Within r²SCAN, ZrZn₅ in No. 191 is found to have a principal EFG component Vzz at the Zr site of 3.61 ×10²¹ V/m², an EFG asymmetry parameter η at the Zr site of 0.00, an absolute value of the nuclear quadrupole coupling constant of zirconium of 15.4 MHz and a maximum zirconium nuclear quadrupole resonance (NQR) frequency of 4.61 MHz.
Ba₂AgIn₃Ge₄ in No. 115 was studied in r²SCAN, where its principal EFG component Vzz at the Ba site equals -2.16 ×10²¹ V/m², its EFG asymmetry parameter η at the Ba site equals 0.44, its absolute value of the nuclear quadrupole coupling constant of barium equals 12.3 MHz, its maximum barium nuclear quadrupole resonance (NQR) frequency equals 6.35 MHz, its principal EFG component Vzz at the Ag site equals -1.60 ×10²¹ V/m² and its EFG asymmetry parameter η at the Ag site equals 0.00.
La₄PN₂Te₂ in No. 12 was studied in r2SCAN+rVV10, where its principal EFG component Vzz at the Te site equals 11.0 ×10²¹ V/m² and its EFG asymmetry parameter η at the Te site equals 0.08.
CoInSn₂Te in No. 123 was studied in r2SCAN+rVV10, where its principal EFG component Vzz at the Co site equals -4.25 ×10²¹ V/m², its EFG asymmetry parameter η at the Co site equals 0.00, its absolute value of the nuclear quadrupole coupling constant of cobalt equals 43.1 MHz, its maximum cobalt nuclear quadrupole resonance (NQR) frequency equals 9.25 MHz, its principal EFG component Vzz at the In site equals -37.1 ×10²¹ V/m² and its EFG asymmetry parameter η at the In site equals 0.00.
ZrRh₂ in No. 194 was studied in r²SCAN, where its principal EFG component Vzz at the Zr site equals 0.83 ×10²¹ V/m², its EFG asymmetry parameter η at the Zr site equals 0.00, its absolute value of the nuclear quadrupole coupling constant of zirconium equals 3.53 MHz and its maximum zirconium nuclear quadrupole resonance (NQR) frequency equals 1.06 MHz.
LiOsO₂F₂ in No. 14 was studied in r²SCAN, where its principal EFG component Vzz at the Li site equals 0.057 ×10²¹ V/m², its absolute value of the nuclear quadrupole coupling constant of lithium equals 0.055 MHz and its maximum lithium nuclear quadrupole resonance (NQR) frequency equals 0.028 MHz.
Within r²SCAN, CaEu2IrO6 in P21/c is found to have a principal EFG component Vzz at the Ca site of -0.85 ×10²¹ V/m², an EFG asymmetry parameter η at the Ca site of 0.62, an absolute value of the nuclear quadrupole coupling constant of calcium of 0.835 MHz and a maximum calcium nuclear quadrupole resonance (NQR) frequency of 0.172 MHz.
MgFeTeO₆ in No. 149 was studied in r2SCAN+U, where its principal EFG component Vzz at the Te site equals 9.04 ×10²¹ V/m², its EFG asymmetry parameter η at the Te site equals 0.11, its principal EFG component Vzz at the O site equals -11.4 ×10²¹ V/m², its EFG asymmetry parameter η at the O site equals 0.51, its absolute value of the nuclear quadrupole coupling constant of oxygen equals 7.03 MHz and its maximum oxygen nuclear quadrupole resonance (NQR) frequency equals 2.01 MHz.
Mn3Sc3Se8 in R-3m was studied in r²SCAN, where its principal EFG component Vzz at the Sc site equals 1.05 ×10²¹ V/m², its EFG asymmetry parameter η at the Sc site equals 0.76, its absolute value of the nuclear quadrupole coupling constant of scandium equals 5.60 MHz and its maximum scandium nuclear quadrupole resonance (NQR) frequency equals 1.13 MHz.
KLuCoO3 in Cmcm was studied in r2SCAN+U, where its principal EFG component Vzz at the K site equals 2.17 ×10²¹ V/m², its EFG asymmetry parameter η at the K site equals 0.41, its absolute value of the nuclear quadrupole coupling constant of potassium equals 3.16 MHz, its maximum potassium nuclear quadrupole resonance (NQR) frequency equals 1.62 MHz, its principal EFG component Vzz at the Lu site equals -18.4 ×10²¹ V/m² and its EFG asymmetry parameter η at the Lu site equals 0.86.
CsLaHgCl₆ in No. 163 was studied in r2SCAN+rVV10, where its principal EFG component Vzz at the Cl site equals 6.82 ×10²¹ V/m², its EFG asymmetry parameter η at the Cl site equals 0.54, its absolute value of the nuclear quadrupole coupling constant of chlorine equals 13.5 MHz and its maximum chlorine nuclear quadrupole resonance (NQR) frequency equals 7.06 MHz.
Within r²SCAN, Ag₈AuZn₂ in No. 12 is found to have a principal EFG component Vzz at the Zn site of 0.32 ×10²¹ V/m², an EFG asymmetry parameter η at the Zn site of 0.57, an absolute value of the nuclear quadrupole coupling constant of zinc of 0.947 MHz and a maximum zinc nuclear quadrupole resonance (NQR) frequency of 0.269 MHz.
Within r²SCAN, RuAuAl2 in P4/mmm is found to have a principal EFG component Vzz at the Ru site of 2.56 ×10²¹ V/m², an EFG asymmetry parameter η at the Ru site of 0.00, an absolute value of the nuclear quadrupole coupling constant of ruthenium of 28.5 MHz, a maximum ruthenium nuclear quadrupole resonance (NQR) frequency of 8.55 MHz, a principal EFG component Vzz at the Al site of 0.31 ×10²¹ V/m² and an EFG asymmetry parameter η at the Al site of 0.00.
Within r²SCAN, BaCuInS₃ in No. 63 is found to have a principal EFG component Vzz at the Ba site of -3.52 ×10²¹ V/m², an EFG asymmetry parameter η at the Ba site of 0.52, an absolute value of the nuclear quadrupole coupling constant of barium of 20.1 MHz, a maximum barium nuclear quadrupole resonance (NQR) frequency of 10.5 MHz, a principal EFG component Vzz at the Cu site of -1.90 ×10²¹ V/m² and an EFG asymmetry parameter η at the Cu site of 0.54.
Within r²SCAN, ordered Mg₀.₅Zn₀.₅O in No. 26 is found to have a principal EFG component Vzz at the Mg site of 0.42 ×10²¹ V/m², an EFG asymmetry parameter η at the Mg site of 0.72, an absolute value of the nuclear quadrupole coupling constant of magnesium of 2.03 MHz, a maximum magnesium nuclear quadrupole resonance (NQR) frequency of 0.561 MHz, a principal EFG component Vzz at the Zn site of 0.82 ×10²¹ V/m² and an EFG asymmetry parameter η at the Zn site of 0.54.
La₂TiPt₄Ga₃ in No. 115 was studied in r²SCAN, where its principal EFG component Vzz at the La site equals 6.50 ×10²¹ V/m², its EFG asymmetry parameter η at the La site equals 0.37, its absolute value of the nuclear quadrupole coupling constant of lanthanum equals 32.4 MHz, its maximum lanthanum nuclear quadrupole resonance (NQR) frequency equals 6.84 MHz, its principal EFG component Vzz at the Ti site equals 0.97 ×10²¹ V/m² and its EFG asymmetry parameter η at the Ti site equals 0.00.
C₂₄H₂₀Cl₂CuN₄O₄ in No. 2 was studied in r2SCAN+rVV10, where its principal EFG component Vzz at the Cu site equals -8.87 ×10²¹ V/m², its EFG asymmetry parameter η at the Cu site equals 0.48, its absolute value of the nuclear quadrupole coupling constant of copper equals 47.2 MHz, its maximum copper nuclear quadrupole resonance (NQR) frequency equals 24.5 MHz, its principal EFG component Vzz at the Cl site equals 2.35 ×10²¹ V/m² and its EFG asymmetry parameter η at the Cl site equals 1.
RhPtGa₂ in No. 123 was studied in r²SCAN, where its principal EFG component Vzz at the Rh site equals 3.25 ×10²¹ V/m², its EFG asymmetry parameter η at the Rh site equals 0.00, its principal EFG component Vzz at the Ga site equals -3.49 ×10²¹ V/m², its EFG asymmetry parameter η at the Ga site equals 0.36, its absolute value of the nuclear quadrupole coupling constant of gallium equals 14.4 MHz and its maximum gallium nuclear quadrupole resonance (NQR) frequency equals 7.36 MHz.
Within r2SCAN+rVV10, RbPaSeS2 in P4/mmm is found to have a principal EFG component Vzz at the Se site of -1.26 ×10²¹ V/m², an EFG asymmetry parameter η at the Se site of 0.00, a principal EFG component Vzz at the S site of -1.14 ×10²¹ V/m², an EFG asymmetry parameter η at the S site of 0.44, an absolute value of the nuclear quadrupole coupling constant of sulfur of 1.91 MHz and a maximum sulfur nuclear quadrupole resonance (NQR) frequency of 0.988 MHz.
LaPt₄Bi₁₂ in No. 204 was studied in r2SCAN+rVV10, where its principal EFG component Vzz at the La site equals 0.00 ×10²¹ V/m², its principal EFG component Vzz at the Bi site equals 12.8 ×10²¹ V/m², its EFG asymmetry parameter η at the Bi site equals 0.09, its absolute value of the nuclear quadrupole coupling constant of bismuth equals 130 MHz and its maximum bismuth nuclear quadrupole resonance (NQR) frequency equals 21.7 MHz.
CaFeV(P2O7)2 in P1 was studied in r2SCAN+U, where its principal EFG component Vzz at the Ca site equals 4.22 ×10²¹ V/m², its EFG asymmetry parameter η at the Ca site equals 0.73, its absolute value of the nuclear quadrupole coupling constant of calcium equals 4.16 MHz, its maximum calcium nuclear quadrupole resonance (NQR) frequency equals 0.842 MHz, its principal EFG component Vzz at the Fe site equals -2.30 ×10²¹ V/m² and its EFG asymmetry parameter η at the Fe site equals 0.74.
Within r2SCAN+U, BaLaCrTiO₆ in No. 216 is found to have a principal EFG component Vzz at the Ba site of -0.016 ×10²¹ V/m², an EFG asymmetry parameter η at the Ba site of 0.00, an absolute value of the nuclear quadrupole coupling constant of barium of 0.093 MHz, a maximum barium nuclear quadrupole resonance (NQR) frequency of 0.046 MHz, a principal EFG component Vzz at the La site of -0.015 ×10²¹ V/m² and an EFG asymmetry parameter η at the La site of 0.00.
Within r²SCAN, RhIrZn₂ in No. 8 is found to have a principal EFG component Vzz at the Rh site of 2.78 ×10²¹ V/m².
SrHfPt in No. 129 was studied in r²SCAN, where its principal EFG component Vzz at the Sr site equals -2.46 ×10²¹ V/m², its EFG asymmetry parameter η at the Sr site equals 0.00, its absolute value of the nuclear quadrupole coupling constant of strontium equals 18.2 MHz, its maximum strontium nuclear quadrupole resonance (NQR) frequency equals 3.03 MHz and its EFG asymmetry parameter η at the Hf site equals 0.00.